DFT results

CaY5Ag4 (space group P4/mmm, no. 123)
functional: DFT (r2SCAN)
mean Bader basin volume (Ca): 20.1 Å³
mean Bader basin volume (Y): 23.5 Å³
mean Bader basin volume (Ag): 32.3 Å³

La2Ag12Al5 (space group R-3m, no. 166)
functional: DFT (r2SCAN)
nearest neighbours (Al–Al): 2.68 Å
nearest neighbours (Ag–Al): 2.70 Å
nearest neighbours (La–Ag): 3.35 Å

AlVO4 (space group P-1, no. 2)
functional: DD-RSH-CAM
calculated excess of the least direct gap over the band gap by DD-RSH-CAM: 0.04 eV

ordered Sc0.5In0.25Al0.25N (space group C2/m, no. 12)
functional: PET-OMat-S (machine-learned potential)
lowest optical phonon at the zone centre (negative if imaginary): 143.0 cm⁻¹

La3Pd6Al2 (space group Im-3m, no. 229)
functional: DFT (r2SCAN)
shear modulus: 37 GPa
Young's modulus: 97 GPa

ZrTa(PO4)3 (space group R3c), at 300 K
functional: DFT (r2SCAN)
isochoric heat capacity: 1.81 MJ/(m³ K)

ordered Mg0.5Cd0.5Te0.75Se0.25 (space group C2, no. 5), fluorine incorporated on the selenium sublattice (F_Se)
functional: r²SCAN+rVV10 with HSE06 band edges
transition level above valence band (+1/-1): 1.57 eV
transition level below conduction band (+1/-1): 0.75 eV

Fe5Co6Ge (space group Immm, no. 71)
functional: DFT (r2SCAN)
formation energy: -0.2 eV per atom

HfCr5P3 (space group P21/m)
functional: DFT (r2SCAN)
states at the Fermi level per eV per atom of its element (Hf 5d): 0.65
states at the Fermi level per eV per atom of its element (Cr 3d): 0.81
states at the Fermi level per eV per atom of its element (P 3p): 0.11

Sr2SnS4 (space group Ama2, no. 40), sulfur monovacancy (V_S), Wyckoff position 4b at (0.25, 0.07, 0.81), most favourable chemical potential limit for the defect
functional: r²SCAN+rVV10 with HSE06 band edges
remark: further charges may be stable
formation energy with Fermi level at valence band top (charge +2): -1.26 eV
formation energy with Fermi level at valence band top (charge +1): 0.12 eV
formation energy with Fermi level at valence band top (charge 0): 1.24 eV

SrLaAu2 (space group P4/mmm, no. 123)
functional: DFT (r2SCAN)
colour CIELAB (L*): 84
colour CIELAB (a*): -10
colour CIELAB (b*): 38
colour CIELAB (C*): 39

BaAu2In2 (space group Pnma, no. 62), (112) face
functional: DFT (r2SCAN)
surface energy: 0.7 J/m²

ordered InSbSe1.5Te1.5 (space group P2/m, no. 10)
functional: DFT (LDA)
formation energy: -0.3 eV per atom

ZnGa2SiAs4 (space group I-42m, no. 121), gallium monovacancy (V_Ga), in the growth environment that most promotes this defect
functional: r²SCAN with HSE06 band edges
remark: further charges may be stable
formation energy with Fermi level at valence band top (charge -3): 4.55 eV

CaPtGe2Si (space group I4mm, no. 107)
functional: DFT (r2SCAN)
width of hyperbolic range: 0.00 eV
mean interband ε2 from 800 to 2500 nm: 34

TlAc2OsO8 (space group P-1, no. 2)
functional: DFT (r2SCAN)
distance to the next valence band of its spin: 1.16 eV